KGaSb<sub>4</sub> in No. 62 by HSE06 with spin-orbit coupling where it matters, at 300 K => hole density-of-states effective mass (HSE06) 0.45 mₑ
InGaS<sub>3</sub> in No. 169 by HSE06 with spin-orbit coupling where it matters, at 300 K => hole density-of-states effective mass (HSE06) 5.69 mₑ
Ba<sub>3</sub>OsN<sub>3</sub> in No. 176, carriers: holes by HSE06 with spin-orbit coupling where it matters, at 300 K (remark: without spin-orbit coupling) => hole density-of-states effective mass (HSE06) 2.30 mₑ
WMoSe<sub>4</sub> in No. 187, carriers: holes by HSE06 with spin-orbit coupling where it matters, at 300 K => hole density-of-states effective mass (HSE06) 0.76 mₑ